Simulation summary

[PET-OMat-S (machine-learned potential)] monoclinic Mg3CdO4 (space group Cm, No. 8): unit cell volume (32 atoms) = 426.5 Å³
[r2SCAN+rVV10] trigonal Dy6H8O3Cl4 (space group P3m1, No. 156): unit cell volume (Z = 1) = 300.9 Å³